First-principles data

orthorhombic KBaBiSnTe<sub>5</sub> [Cmc2<sub>1</sub>, orthorhombic] / r²SCAN+rVV10 / cell volume V 1337 Å³ / number of formula units Z 4 / volume per atom 37.14 Å³
Ag3AsSe4 [I-43m] / r2SCAN meta-GGA / cell volume V (Z = 2) 362.2 Å³
tetragonal Co<sub>3</sub>Pt [I4/mmm, tetragonal] / r2SCAN meta-GGA / cell volume V (16 atoms) 194.2 Å³
trigonal IrAgCu<sub>2</sub>Al<sub>4</sub> [P3m1, trigonal] / r2SCAN meta-GGA / cell volume V (8 atoms) 119.6 Å³